{"compound": "BiKO₃", "space_group": "R3̄", "method": "GGA-PBE", "volume of the conventional unit cell (hexagonal axes, Z = 6) [Å³]": 540.6}
{"compound": "SnInNi", "space_group": "F4̄3m", "method": "GGA-PBEsol", "volume of the unit cell (Z = 4) [Å³]": 231.4, "volume per atom [Å³]": 19.28}
{"compound": "Rh₃CaGe₂", "space_group": "P6/mmm", "method": "GGA-PBEsol", "volume of the unit cell (6 atoms) [Å³]": 100.6}
{"compound": "YbK₂Cl₄", "space_group": "I4/mmm", "method": "PET-OMat-S (machine-learned potential)", "cell volume V [Å³]": 441.5, "number of atoms in the cell": 14, "volume per atom [Å³]": 31.54}
{"compound": "GaAl2PBi2", "space_group": "Imm2", "method": "PET-MAD-S 1.6 (machine-learned potential)", "unit cell volume [Å³]": 333.7, "number of formula units Z": 2, "volume per atom [Å³]": 27.81}
{"compound": "WTiO₅", "space_group": "I4mm", "method": "GGA-PBE", "volume of the conventional unit cell [Å³]": 247.4, "number of atoms in the cell": 14}
{"compound": "HgNi₄Hf", "space_group": "F4̄3m", "method": "GGA-PBEsol", "unit cell volume (24 atoms) [Å³]": 312.5}
{"compound": "Co₂LiS₄", "space_group": "Fd3̄m", "method": "MACE-MPA-0 (machine-learned potential)", "unit-cell volume (Z = 8) [Å³]": 895.5}
{"compound": "alpha-alane (AlH₃)", "method": "GGA-PBEsol", "unit cell volume (hexagonal axes, 24 atoms) [Å³]": 192.4}
{"compound": "CrAsSe", "space_group": "Pca2₁", "method": "r²SCAN", "unit cell volume [Å³]": 229.7, "number of atoms in the cell": 12}
{"compound": "HfY₅As₆", "space_group": "C2/m", "method": "r²SCAN", "unit cell volume (24 atoms) [Å³]": 567.1}
{"compound": "1:2 ordered perovskite Ta₂MgBa₃O₉", "method": "RPBE", "unit-cell volume (15 atoms) [Å³]": 216.3, "volume per atom [Å³]": 14.42}
{"compound": "AlInP₂", "space_group": "P4̄m2", "method": "PET-OMat-S+D3(BJ) (machine-learned potential)", "conventional cell volume [Å³]": 181.7, "number of formula units Z": 2}
{"compound": "HfSc₂O₅", "space_group": "Cmcm", "method": "SevenNet-l3i5+D3(BJ) (machine-learned potential)", "unit cell volume [Å³]": 431.5, "number of formula units Z": 4}
{"compound": "ordered LaZnIn₀.₂₅Ga₀.₇₅", "space_group": "Pm", "method": "r²SCAN", "volume of the unit cell (12 atoms) [Å³]": 279.3}
{"compound": "Cr₅La₃SiO₁₄", "space_group": "P3", "method": "PBE+U", "conventional cell volume (Z = 1) [Å³]": 305.2}
{"compound": "WSeTe", "space_group": "Pm", "method": "r2SCAN+D3(BJ)", "volume of the conventional unit cell (12 atoms) [Å³]": 278.3}
{"compound": "SnZn₈", "space_group": "I4/mmm", "method": "HSE", "unit-cell volume (18 atoms) [Å³]": 300.0}
{"compound": "zeta-Nb₄C₃", "method": "PET-OMAD-S (machine-learned potential)", "cell volume (hexagonal axes) [Å³]": 258.3, "number of atoms in the cell": 21}
{"compound": "CSi₉", "space_group": "I4̄", "method": "GFN1-xTB (tight binding)", "volume of the conventional unit cell [Å³]": 385.5, "number of formula units Z": 2}
{"compound": "Ti₂LuN₂", "space_group": "Immm", "method": "GGA-PBEsol", "volume of the unit cell (10 atoms) [Å³]": 128.5, "volume per atom [Å³]": 12.85}
{"compound": "wurtzite CdS", "method": "PET-OMAD-S (machine-learned potential)", "cell volume (4 atoms) [Å³]": 99.01}
{"compound": "fcc In", "method": "GGA-PBE", "unit cell volume (4 atoms) [Å³]": 109.8}
{"compound": "Mn₂ZnO₄", "space_group": "Imma", "method": "GGA-PBE", "unit cell volume (28 atoms) [Å³]": 301.8}